Compound & Space group & Case & Theory & Remark & Result \\
\hline
InSbSe & Pm & - & optB86b-vdW & - & density 5.24 g cm⁻³ \\
VBa4N4 & P-1 & hole carriers & HSE06 with spin–orbit coupling & - & Seebeck coefficient S at T = 600 K and doping concentration 1e+18 cm⁻³ 22 uV/K; Seebeck coefficient S at T = 600 K and doping concentration 1e+19 cm⁻³ 250 uV/K; Seebeck coefficient S at T = 600 K and doping concentration 1e+20 cm⁻³ 245 uV/K; Seebeck coefficient S at T = 600 K and doping concentration 1e+21 cm⁻³ 62 uV/K \\
AlIn3Sb4 & Amm2 & neutral Sb vacancy (V_Sb) (next to 2 Al and 2 In), 32-atom simulation cell & GGA-PBEsol & doubtful: the moment doesn't fit the electron count, so bands are partly filled on this k-mesh & total magnetization of the cell 0.556 μB; highest spin magnetic moment among all atomic sites 0.072 μB \\
Mo6Nb2HgP4Se8 & P-6m2 & without spin polarization & r2SCAN+rVV10 & - & density 6.20 g cm⁻³; atomization energy per atom 4.83 eV atom⁻¹ \\
NiCoTiGe & F-43m & - & r²SCAN & - & electron occupation of the 4s subshell per germanium atom 1.4; Ge 4s-band center vs. EF (occupied states) -10.46 eV; electron occupation of the 4p subshell per germanium atom 3.3; Ge 4p-band center vs. EF (occupied states) -4.79 eV \\
Ga3CrV12 & Pmmm & - & r2SCAN with spin–orbit coupling & - & Cr orbital moment for magnetization along the c axis -0.016 μB \\
Ru4WV5 & P4/mmm & - & r²SCAN & - & density of electronic states at εF 0.87 per eV per atom \\
Al3CoZr2 & P6_3/mmc & - & r²SCAN & - & interband ε2 at 3 eV 15; interband ε2 at 5 eV 9.3 \\
PbInBr2Cl & Cmcm & - & r2SCAN+rVV10 shifted to the HSE06 gap & - & direct absorption edge (α = 1 μm⁻¹) 3.04 eV; computed absorption threshold measured from the band-gap energy 0.24 eV; direct absorption edge (α = 10 μm⁻¹) 3.55 eV; direct-transition absorption coefficient α(589 nm) 0.00 per μm; maximum theoretical PV efficiency for a 0.5-micrometer-thick absorber (direct absorption only) 5.0 % \\
BeCdTe2 & P-4m2 & - & r2SCAN+rVV10 and r2SCAN & - & largest thickness-shear coupling k² 0.0 %; maximum e31,f of a clamped film 0.01 C/m2; energy harvesting figure of merit in the optimum orientation 0 GPa \\
Cd2BeTe3 & P3m1 & biaxial ε∥ = +2.4%, (0001) plane & DD-r2SCANH+SOC & - & computed Eg^dir 1.974 eV \\
R-phase BFO & - & - & r2SCAN+U & - & density of states effective mass for electrons 3.9 mₑ; effective DOS Nc (T = 300 K) 1.9e+20 cm⁻³; separation between the lowest conduction band and the next one of the same spin 0.09 eV; mh* 1.8 mₑ; density-of-states mass md* for holes 6.8 mₑ; Nv at room temperature 4.4e+20 cm⁻³ \\